WPd7 in I4/mmm by GFN1-xTB (tight binding) -> unit cell volume 252.1 Å³, number of atoms in the cell 16
titanium molybdenum nitride (TiMoN2) in P-3m1 by MACE-MPA-0 (machine-learned potential) -> unit-cell volume 39.66 Å³, number of formula units Z 1